Y4ScMg (space group P4/mmm) was studied in r2SCAN, where its energy above the hull (EAH) equals 45 meV atom⁻¹, its cohesive energy equals 3.70 eV/atom, its total density of states (TDOS) at E_F equals 0.98 per eV per atom, its bare linear specific-heat coefficient γ_b equals 13.92 mJ/(mol K²) and its density ρ equals 3.88 g/cc.